With r2SCAN with HSE06 band edges, we obtain for the F_O defect in Ca2SnO4 (calcium tin oxide) (Pbam) (site 4h at 0.14 0.81 0.5, in the growth that favours it most) a formation energy with Fermi level at valence band top (charge +1) of -2.33 eV and a formation energy with Fermi level at valence band top (charge -1) of 6.00 eV.

Calculations on the V_O defect in Ba2Nb2O7 (barium niobium oxide) (Cmc21) (site 4a at 0 0.3 0.21, in the growth that favours it most) with r2SCAN with HSE06 band edges (remark: further charges may be stable) yield a formation energy with Fermi level at valence band top (charge +2) of -5.88 eV and a formation energy with Fermi level at valence band top (charge +1) of -2.35 eV.

With r2SCAN+rVV10 with HSE06 band edges, we obtain for interstitial Se in HgCd3Se4 (P-43m) (in the growth that favours it most) a formation energy with Fermi level at valence band top (charge +3) of 1.36 eV, a formation energy with Fermi level at valence band top (charge +2) of 0.96 eV, a formation energy with Fermi level at valence band top (charge +1) of 1.20 eV and a formation energy with Fermi level at valence band top (charge 0) of 1.51 eV.

Calculations on the V_As defect in SrZnAsF (P4/nmm) (in the growth that favours it most) with r2SCAN with HSE06 band edges yield a formation energy with Fermi level at valence band top (charge +1) of 0.42 eV and a formation energy with Fermi level at valence band top (charge 0) of 1.91 eV.

With r2SCAN with HSE06 band edges, we obtain for Sb on Ge's site in Ca4GeN4 (P21/c) (in the growth that favours it most) (remark: further charges may be stable) a formation energy with Fermi level at valence band top (charge -1) of 6.44 eV.

With r2SCAN with HSE06 band edges, we obtain for the Sr_i defect in SrSc2F8 (strontium scandium fluoride) (C2/m) (in the growth that favours it most) (remark: further charges may be stable) a formation energy with Fermi level at valence band top (charge +2) of -7.92 eV.

With r2SCAN with HSE06 band edges, we obtain for the H_i defect in CdBe2Se3 (cadmium beryllium selenide) (Fdd2) (in the growth that favours it most) a formation energy with Fermi level at valence band top (charge +1) of 0.83 eV and a formation energy with Fermi level at valence band top (charge -1) of 3.82 eV.

With r2SCAN+rVV10 with HSE06 band edges, we obtain for F on Se's site in Sn2P2Se6 (P21/c) (site 4e at 0.1 0.19 0.94, in the growth that favours it most) (remark: further charges may be stable) a formation energy with Fermi level at valence band top (charge +1) of -0.03 eV and a formation energy with Fermi level at valence band top (charge -1) of 1.66 eV.

Calculations on Mg on In's site in In2TiO5 (Pnma) (site 4c at 0.17 0.25 0.74, in the growth that favours it most) with r2SCAN with HSE06 band edges yield a formation energy with Fermi level at valence band top (charge -1) of 2.99 eV.

Calculations on the Fe_Ga defect in ordered In0.5Ga1.5O3 (P-1) (site 2i at 0.42 0.69 0.82, in the growth that favours it most) with r2SCAN with HSE06 band edges yield a formation energy with Fermi level at valence band top (charge +2) of -1.82 eV and a formation energy with Fermi level at valence band top (charge -1) of 4.30 eV.

Calculations on the Ge_In defect in CuInGeSe4 (I-4) (in the growth that favours it most) with r2SCAN+rVV10 with HSE06 band edges yield a formation energy with Fermi level at valence band top (charge +1) of -0.30 eV, a formation energy with Fermi level at valence band top (charge 0) of 0.91 eV and a formation energy with Fermi level at valence band top (charge -1) of 2.31 eV.

Calculations on the N_Si defect in Al2SiTe (I-42d) (in the growth that favours it most) with r2SCAN+rVV10 with HSE06 band edges (remark: further charges may be stable) yield a formation energy with Fermi level at valence band top (charge +1) of 1.56 eV, a formation energy with Fermi level at valence band top (charge 0) of 2.86 eV and a formation energy with Fermi level at valence band top (charge -1) of 4.13 eV.

Calculations on the S_Cl defect in Cs2GeCl6 (Fm-3m) (in the growth that favours it most) with r2SCAN+rVV10 with HSE06 band edges yield a formation energy with Fermi level at valence band top (charge +3) of -2.25 eV, a formation energy with Fermi level at valence band top (charge +2) of -1.10 eV, a formation energy with Fermi level at valence band top (charge +1) of -0.32 eV, a formation energy with Fermi level at valence band top (charge 0) of 1.45 eV and a formation energy with Fermi level at valence band top (charge -1) of 4.13 eV.

Calculations on Se on S's site in Zn5SeS4 (I-4m2) (site 4f at 0 0.5 0.65, in the growth that favours it most) with r2SCAN with HSE06 band edges yield a formation energy with Fermi level at valence band top (charge +2) of 1.05 eV and a formation energy with Fermi level at valence band top (charge 0) of 0.06 eV.

Calculations on N on S's site in Ag2CdSnSe3S (Cm) (in the growth that favours it most) with r2SCAN+rVV10 with HSE06 band edges (remark: further charges may be stable) yield a formation energy with Fermi level at valence band top (charge -1) of 4.00 eV.

With r2SCAN+rVV10 with HSE06 band edges, we obtain for the F_Se defect in Ag2Ga2Te3Se (C2) (in the growth that favours it most) a formation energy with Fermi level at valence band top (charge +1) of 1.14 eV, a formation energy with Fermi level at valence band top (charge 0) of 2.19 eV and a formation energy with Fermi level at valence band top (charge -1) of 2.59 eV.

Calculations on the F_S defect in Mg2HgZnS4 (magnesium mercury zinc sulfide) (I-42m) (in the growth that favours it most) with r2SCAN with HSE06 band edges yield a formation energy with Fermi level at valence band top (charge +1) of -0.35 eV and a formation energy with Fermi level at valence band top (charge -1) of 3.89 eV.

With r2SCAN+rVV10 with HSE06 band edges, we obtain for N on S's site in MoSeS (P-3m1) (in the growth that favours it most) a formation energy with Fermi level at valence band top (charge 0) of 1.58 eV and a formation energy with Fermi level at valence band top (charge -1) of 1.86 eV.

With r2SCAN with HSE06 band edges, we obtain for the H_i defect in grossite (CaAl4O7) (in the growth that favours it most) a formation energy with Fermi level at valence band top (charge +1) of -1.61 eV, a formation energy with Fermi level at valence band top (charge 0) of 3.09 eV and a formation energy with Fermi level at valence band top (charge -1) of 6.32 eV.

With r2SCAN with HSE06 band edges, we obtain for the Zr_Er defect in K3ErSi3O8(OH)2 (Pnma) (in the growth that favours it most) (remark: further charges may be stable) a formation energy with Fermi level at valence band top (charge +1) of -3.01 eV.

Calculations on the V_Mg defect in CuMg2AlSe4 (copper magnesium aluminum selenide) (I-42m) (in the growth that favours it most) with r2SCAN with HSE06 band edges yield a formation energy with Fermi level at valence band top (charge +2) of 2.13 eV and a formation energy with Fermi level at valence band top (charge -2) of 3.68 eV.

With r2SCAN+rVV10 with HSE06 band edges, we obtain for the V_S defect in BiInS3 (bismuth indium sulfide) (P21/m) (site 2e at 0.75 0.25 0.48, in the growth that favours it most) (remark: further charges may be stable) a formation energy with Fermi level at valence band top (charge +2) of -1.09 eV, a formation energy with Fermi level at valence band top (charge +1) of 0.06 eV and a formation energy with Fermi level at valence band top (charge 0) of 0.88 eV.

With r2SCAN+rVV10 with HSE06 band edges, we obtain for the Cd_Ba defect in CaAl2Si2-type BaCd2As2 (in the growth that favours it most) a formation energy with Fermi level at valence band top (charge 0) of 0.51 eV.

Calculations on the V_Ti defect in Ti2Pd2AlSb (titanium palladium aluminum antimonide) (I-42d) (in the growth that favours it most) with r2SCAN with HSE06 band edges (remark: further charges may be stable) yield a formation energy with Fermi level at valence band top (charge 0) of 2.89 eV, a formation energy with Fermi level at valence band top (charge -1) of 3.29 eV, a formation energy with Fermi level at valence band top (charge -2) of 3.84 eV, a formation energy with Fermi level at valence band top (charge -3) of 4.43 eV and a formation energy with Fermi level at valence band top (charge -4) of 5.19 eV.